Simulation summary

crystal  symmetry  functional  result
rhombohedral ZrTiC2 (zirconium titanium carbide)  R-3m  PET-OMAD-S (machine-learned potential)  unit cell volume (hexagonal axes) 135.8 Å³; number of formula units Z 3
tetragonal ZrSi2 (zirconium silicide)  I4/mmm  PBE+SOC  unit cell volume (6 atoms) 99.06 Å³; volume per atom 16.51 Å³